DFT results

compound  symmetry  theory  result
ordered Mg₀.₅Hg₀.₁₂₅Cd₀.₂₅Zn₀.₁₂₅Sb₂  P1  r2SCAN+rVV10  κ_L along a at 300 K (BTE, r2SCAN) 1.86 W m-1 K-1; b-axis κ_l at T = 300 K obtained by solving the BTE with the r²SCAN functional 1.78 W m-1 K-1; phonon thermal conductivity along the c axis at 300 K from r2SCAN Boltzmann transport calculations 2.72 W m-1 K-1; phonon mean free path at 50% cumulative lattice thermal conductivity at 300 K (BTE, r2SCAN) 106.8 nm; direction-averaged phonon thermal conductivity of the isotopically pure crystal at 300 K from the Boltzmann transport equation with r2SCAN 2.13 W m-1 K-1; four-phonon contribution to the total scattering rate of heat-carrying phonons at 300 K (BTE, r2SCAN) 15.6 %
K₂LiNiCl₆  R3̄m  r2SCAN+U  d_NN(Ni–Cl) 2.32 Å; d_NN(Li–Cl) 2.50 Å; d_NN(K–Cl) 3.31 Å